Computed values

1. Rb₄NaVWO₄F₈ (#8): HSE06 theoretical smallest direct gap 4.91 eV, theoretical fundamental gap including spin–orbit effects 4.87 eV
2. Pb₂InBr₅ (#14): r2SCAN+rVV10 EFG tensor eigenvalue V_zz for In 2.10 ×10²¹ V/m², In-site field-gradient asymmetry parameter 0.92, abs(C_Q) for In 39.3 MHz, highest ν_NQR(In) 6.08 MHz
3. CaCu3Mn2Ru2O12 (C2/m): r2SCAN (remark: the magnetic order is undecided) maximum magnetic moment on an individual atom 2.64 μB, μ_0M_s 0.18 T, absolute DOS spin polarization at E_F 98 %, E(lowest non-FM order) − E(FM) -1 meV per magnetic atom
4. C₆S₄I₄ (#2): r2SCAN + spin-orbit coupling spin-orbit-induced spin splitting in the valence band 0.00 meV, k-linear spin-splitting coefficient of the valence band 0.00 eV Å, magnitude of the conduction-band spin splitting 0.00 meV, linear spin-splitting coefficient of the conduction band 0.00 eV Å